DFT results

At the r2SCAN level, Ca2MgPoO6 (P21/c) shows a 6p orbital population per Po atom (occupied states) of 1.3, a centre of gravity of the occupied Po 6p states with respect to the top of the valence band of -4.28 eV, a 2p orbital population per O atom (occupied states) of 5.2 and a centre of gravity of the occupied O 2p states with respect to the top of the valence band of -1.46 eV. According to r²SCAN+rVV10, (H3O)SO3F (#62) has a 1s orbital population per H atom (occupied states) of 0.4, a centre of gravity of the occupied H 1s states with respect to the top of the valence band of -8.23 eV, a 3p orbital population per S atom (occupied states) of 1.3, a centre of gravity of the occupied S 3p states with respect to the top of the valence band of -6.03 eV, a 2p orbital population per O atom (occupied states) of 4.9 and a centre of gravity of the occupied O 2p states with respect to the top of the valence band of -3.31 eV. At the r2SCAN level, Sr2RhPt3In4 (P-4m2) shows a 5p orbital population per In atom (occupied states) of 2.2 and a centre of gravity of the occupied In 5p states with respect to the Fermi energy of -3.00 eV. According to r2SCAN, Hf4AlN2 (Cmcm) has a 5d orbital population per Hf atom (occupied states) of 2.8, a centre of gravity of the occupied Hf 5d states with respect to the Fermi energy of -2.94 eV, a 3p orbital population per Al atom (occupied states) of 2.4, a centre of gravity of the occupied Al 3p states with respect to the Fermi energy of -2.77 eV, a 2p orbital population per N atom (occupied states) of 4.1 and a centre of gravity of the occupied N 2p states with respect to the Fermi energy of -5.43 eV.